Computed values

HSE06 run on Pd3P2S8 (P-3m1) finished: cell volume = 335.4 Å³, number of atoms in the cell = 13
r2SCAN run on ZnRb5GeBr3 (Cmcm) finished: volume of the conventional unit cell (40 atoms) = 1599 Å³